r²SCAN gives trigonal Sc-Hf-Ru compound ScHf2Ru3 (space group #164) a conventional cell volume of 199.6 Å³ and a number of atoms in the cell of 12. PBEsol predicts that γ-tin(IV) nitride has a unit-cell volume of 739.2 Å³, a number of formula units Z of 8 and a volume per atom of 13.20 Å³.